Calculated properties

compound, symmetry, system, functional, remark, result
amorphous TeO2, -, "substitutional H impurity at the O site (HO), site average", hybrid DFT (HSE06), this method missed its lab check; a learned potential made the glass, vertical level above valence band (charge 0 to +1) 0.42 eV; vertical level below conduction band (charge 0 to +1) 3.49 eV; vertical level above valence band (charge 0 to -1) 3.11 eV; vertical level below conduction band (charge 0 to -1) 0.81 eV; vertical level above valence band (charge -1 to 0) 0.83 eV; vertical level below conduction band (charge -1 to 0) 3.10 eV
Ba2SiO4, P21/m, at 300 K, DFT (r2SCAN), -, lattice thermal conductivity (a) 1.4 W/(m K); lattice thermal conductivity (b) 1.2 W/(m K); lattice thermal conductivity (c) 1.6 W/(m K)
CsRbTeF6, P3, -, r2SCAN shifted to the HSE06 gap, -, refractive index at long wavelengths 1.58; electronic permittivity 2.50; refractive index at 589 nm 1.60; birefringence at long wavelengths 0.064; birefringence at 589 nm 0.070; Abbe number 46
Zr2CoH5 (zirconium cobalt hydride), P4/ncc, -, DFT (r2SCAN), -, states at the Fermi level 0.21 per eV per atom
Sr2ScCrO6 (strontium scandium chromium oxide), C2/m, -, r2SCAN+U, -, "electrons per atom (filled shells, Sc 3d) 1.3; band centre from the valence band top (filled shells, Sc 3d) -3.12 eV; electrons per atom (filled shells, Cr 3d) 3.9; band centre from the valence band top (filled shells, Cr 3d) -4.06 eV; electrons per atom (filled shells, O 2p) 5.0; band centre from the valence band top (filled shells, O 2p) -2.57 eV"
ZrPtAl, P-62c, -, PBEsol with spin–orbit coupling, -, superconducting gap 0.049 meV; London penetration depth 130 nm; coherence length 670 nm; Sommerfeld coefficient with phonon enhancement 4.3 mJ/(K² mol of formula units); states of both spins at Fermi level 0.43 per eV per atom; plasma energy 1.8 eV
CaFe2O2(AsO4)2, C2/m, -, r2SCAN+U, -, energy above hull 156 meV/atom; density 4.18 g/cm³
Na2AgAs (sodium silver arsenide), Cmcm, -, DFT (r2SCAN), -, isochoric specific heat at 298 K 0.421 J/(g K)
ordered Hg0.25Cd0.75Te, I-42m, -, r2SCAN+rVV10, -, electron density of states mass 0.067 m_e; effective density of conduction states at 300 K 4.3e+17 per cm³; distance to the next conduction band 1.85 eV; hole mass 0.55 m_e; hole density of states mass 1.5 m_e; effective density of valence states at 300 K 4.7e+19 per cm³
In8Bi7Sb (indium bismuth antimonide), F-43m, -, r2SCAN+rVV10, -, bulk modulus 39 GPa
Rb₃KNa₂Bi₂, P3m1, "neutral potassium-on-rubidium antisite defect (next to 4 Bi, 3 Na and 4 Rb), 32-atom supercell, referenced to the pure elements", DFT-PBEsol, -, formation energy 0.0 eV
Sc-Mg-Ag compound ScMgAg4, Cmmm, -, DFT (r2SCAN), -, colour CIELAB (L*) 76; colour CIELAB (a*) 1; colour CIELAB (b*) 4; colour CIELAB (C*) 4
Mg-Au-Al compound MgAu2Al2, Pmmn, -, DFT (r2SCAN), -, colour CIELAB (L*) 82; colour CIELAB (a*) -1; colour CIELAB (b*) 5; colour CIELAB (C*) 5
La-Co-Ga compound La8CoGa3, P6_3mc, -, DFT (r2SCAN), -, states at the Fermi level 0.39 per eV per atom
NiPtAg4Cu10, Pm, +1.5% uniaxial strain along [001], SevenNet-l3i5 (machine-learned potential), -, volume 14 Å³ per atom
Ta-Pt-Cu compound TaPt9Cu2, P4/mmm, -, DFT (r2SCAN), -, interband ε2 (3 eV) 14; interband ε2 (5 eV) 6.9
La3Sc2P4As, Immm, -, SevenNet-l3i5 (machine-learned potential), -, highest zone-centre vibration of the computed cell 293.7 cm⁻¹; energy of mixing from La5P4As and Sc5P4As in the Immm structure 100.4 meV/atom
VCuSe2 (vanadium copper selenide), P6_3mc, -, HISS, "doubtful: the run may have ended in a false, metastable or unconverged electronic or spin state", computed smallest direct gap 0.569 eV; hole mass (harmonic mean over directions) 0.490 m_e
Sr2MnScSe5, Cmc21, -, r2SCAN+rVV10, -, computed whole band gap of the insulating spin 1.99 eV
Sm-Au-Al compound SmAu2Al2, P4/nmm, "(112)-oriented surface, AuAl-terminated, with Sm2Au2Al2 beneath", DFT (r2SCAN), -, work function 4.1 eV
La8Bi4AsTe3, R-3m, -, r2SCAN+rVV10, -, absorption of a small sphere in water (400 to 700 nm) 10 μm²/μm³; absorption of a small sphere in water (700 to 1350 nm) 7.0 μm²/μm³
Mg-Ru-In compound MgRuIn4, I4/mcm, -, DFT (r2SCAN), -, "electrons per atom (filled shells, Ru 4d) 7.7; band centre from the Fermi level (filled shells, Ru 4d) -1.79 eV; electrons per atom (filled shells, In 5s) 1.2; band centre from the Fermi level (filled shells, In 5s) -5.36 eV; electrons per atom (filled shells, In 5p) 2.1; band centre from the Fermi level (filled shells, In 5p) -3.12 eV"
hexagonal MoS2 (0001)/trigonal La2O2Se (0001) junction, -, -, r2SCAN+rVV10 with HSE06 band edges, -, valence offset (film less substrate) -0.56 eV; conduction offset (film less substrate) -2.38 eV
Fe5S4 (iron sulfide), I4/m, -, DFT (LDA), -, net magnetic moment 1.6 μB per atom